{"formula": "NiZnRbCl₆", "sg": "C2", "xc": "r2SCAN+U+rVV10", "hole effective mass along the a axis [m₀]": 5.1}
{"formula": "1T-VTe₂", "sg": "P3̄m1", "case": "without spin polarization", "xc": "LDA", "electronic density of states near the Fermi level (within about 0.4 eV) [states/eV per atom]": 0.762, "energy relative to the solution obtained from ferromagnetic initial spins [meV per V atom]": 0.00}